First-principles data

r2SCAN+rVV10 run on LaBi3S6 in P21/m, at 300 K finished: cubic forces at classical thermal displacements percent of harmonic = 20, four phonon percent of heat carrying phonons scattering = 9, tunnelling percent of conductivity = 17
DFT (r2SCAN) run on Cd2(SeO3)F2 in Pnma, at 300 K finished: cubic forces at classical thermal displacements percent of harmonic = 18, four phonon percent of heat carrying phonons scattering = 14, tunnelling percent of conductivity = 19
DFT (r2SCAN) run on Sr2Cu2US5 in C2/m, at 300 K finished: cubic forces at classical thermal displacements percent of harmonic = 22, four phonon percent of heat carrying phonons scattering = 10, tunnelling percent of conductivity = 8
DFT (r2SCAN) run on LaGeSbO6 in P312, at 600 K finished: cubic forces at classical thermal displacements percent of harmonic = 19, four phonon percent of heat carrying phonons scattering = 9, tunnelling percent of conductivity = 9
DFT (r2SCAN) run on GeSi7 in P-43m, at 600 K finished: cubic forces at classical thermal displacements percent of harmonic = 19, four phonon percent of heat carrying phonons scattering = 11, tunnelling percent of conductivity = 1
r2SCAN+U run on BaNiF5 in P212121, at 600 K finished: cubic forces at classical thermal displacements percent of harmonic = 27, four phonon percent of heat carrying phonons scattering = 15, tunnelling percent of conductivity = 40
r2SCAN+rVV10 run on Cs2La2CeS6 in C2/m, at 300 K finished: cubic forces at classical thermal displacements percent of harmonic = 20, four phonon percent of heat carrying phonons scattering = 10, tunnelling percent of conductivity = 5
DFT (r2SCAN) run on PdP3O9 in P-1, at 600 K finished: cubic forces at classical thermal displacements percent of harmonic = 19, four phonon percent of heat carrying phonons scattering = 33, tunnelling percent of conductivity = 27